Task: estimate the r2SCAN result for FeRu5Al6 [Immm, #71].
Answer: ρλ along the worst axis 24.9 ×10⁻¹⁶ Ω m²

Q: What does r2SCAN give for TiVRhAl [F-43m, #216]?
A: The m(Ti) is 0.23 Bohr magnetons, the m(V) is 2.26 Bohr magnetons and the m(Rh) is 0.06 Bohr magnetons.

Q: What does r2SCAN+U+rVV10 give for C5H11MnNO6 [Cc, #9] (remark: without LO-TO splitting)?
A: The highest optical phonon frequency at Γ is 3168 1/cm.

Q: What does r2SCAN give for Ca3Cu2Ga4 [C2/m]?
A: The N(E_F) is 0.42 per eV per atom.